Computed values

We ran DFT-PBE on Bi3P (Cm) and found that its volume of the unit cell is 252.7 Å³, its number of atoms in the cell is 8 and its volume per atom is 31.59 Å³.
We ran DFT-r2SCAN on In3P2Sb (Cm) and found that its volume of the conventional unit cell (24 atoms) is 687.2 Å³.
We ran DFT-r2SCAN on Ga2AgAsTe2 (I-4m2) and found that its unit-cell volume (Z = 2) is 334.6 Å³ and its volume per atom is 27.88 Å³.
We ran DFT-r2SCAN on Ta4Ti2CaN10 (Amm2) and found that its unit cell volume (Z = 2) is 410.7 Å³.
When CuAgAu (I4mm) is calculated with DFT-r2SCAN, the volume of the unit cell is 92.66 Å³ and the number of formula units Z is 2.
When HfWSe4 (Cm) is calculated with r²SCAN+D3(BJ), the cell volume V is 268.3 Å³ and the number of formula units Z is 2.
When FeMg3S8 (R-3) is calculated with DFT-PBEsol, the volume of the conventional unit cell (hexagonal axes) is 605.1 Å³ and the number of formula units Z is 3.
When Bi4Pd5 (C2/m) is calculated with DFT-r2SCAN, the unit cell volume is 374.8 Å³ and the number of atoms in the cell is 18.
We ran DFT-PBEsol on In2PAs (P3m1) and found that its unit-cell volume is 106.4 Å³ and its number of formula units Z is 1.
When Hf2AsS2 (R-3m) is calculated with r²SCAN+rVV10, the volume of the conventional unit cell (hexagonal axes, 15 atoms) is 318.9 Å³.
When Rh2Ti2AsP (P-4m2) is calculated with DFT-r2SCAN, the unit cell volume is 97.28 Å³ and the number of atoms in the cell is 6.
When orthorhombic ScLaO3 (Pnma) is calculated with MACE-MPA-0 (machine-learned potential), the unit cell volume is 270.7 Å³ and the number of formula units Z is 4.
We ran r²SCAN+rVV10 on LaRhGe (Pmmn) and found that its volume of the conventional unit cell (18 atoms) is 388.6 Å³.
When GaSeI (R3m) is calculated with HSE06+D3, the unit cell volume (hexagonal axes) is 258.8 Å³ and the number of atoms in the cell is 9.
We ran rev-vdW-DF2 on ScSeCl (Pmmn) and found that its unit cell volume is 147.6 Å³, its number of atoms in the cell is 6 and its volume per atom is 24.61 Å³.
When Si2ZrTiO8 (Pmm2) is calculated with MACE-MPA-0 (machine-learned potential), the cell volume is 138.7 Å³ and the number of formula units Z is 1.
When InTeI (R3m) is calculated with r²SCAN+rVV10, the cell volume V (hexagonal axes) is 354.7 Å³ and the number of atoms in the cell is 9.
We ran r²SCAN+D3(BJ) on Zr2SnS2Se4 (C2) and found that its unit cell volume is 454.8 Å³ and its number of formula units Z is 2.
When La2C6Sb (P-3m1) is calculated with r²SCAN+rVV10, the conventional cell volume (9 atoms) is 142.7 Å³ and the volume per atom is 15.86 Å³.
When W9V2Nb (Immm) is calculated with SOGGA11, the volume of the conventional unit cell is 381.7 Å³, the number of atoms in the cell is 24 and the volume per atom is 15.90 Å³.
When Sn3GaCo4 (Pmmm) is calculated with DFT-r2SCAN, the unit-cell volume (8 atoms) is 115.2 Å³.
When AlZnPd2 (P4/mmm) is calculated with DFT-HSE06, the cell volume (Z = 1) is 56.86 Å³ and the volume per atom is 14.21 Å³.
When PS2 (C2) is calculated with HSE06+D3, the cell volume V (24 atoms) is 581.8 Å³.
We ran r²SCAN+rVV10 on Cu4SO4Te (P213) and found that its unit cell volume is 566.4 Å³ and its number of atoms in the cell is 40.
We ran r²SCAN+rVV10 on LiNaGe2Br6 (C2/c) and found that its unit cell volume is 1169 Å³ and its number of formula units Z is 4.
We ran DFT-HSE06 on Cu4CsP3 (R-3m) and found that its conventional cell volume (hexagonal axes, Z = 3) is 451.3 Å³.
When In2BaO4 (P21/c) is calculated with B3LYP, the volume of the conventional unit cell is 856.2 Å³, the number of atoms in the cell is 56 and the volume per atom is 15.29 Å³.
When CsSiN (P4/nmm) is calculated with DFT (LDA), the cell volume (Z = 2) is 171.2 Å³ and the volume per atom is 28.53 Å³.
When ZnSrSi2O6 (R-3) is calculated with DFT-HSE06, the unit cell volume (hexagonal axes, Z = 3) is 361.5 Å³.
We ran DFT-r2SCAN on In2CaO4 (P4122) and found that its unit-cell volume (Z = 4) is 391.4 Å³.
When GaInNAs (P3m1) is calculated with DFT-PBE, the volume of the conventional unit cell is 78.83 Å³ and the number of atoms in the cell is 4.
When B1 AlP is calculated with DFT-PBEsol, the cell volume V (8 atoms) is 127.5 Å³.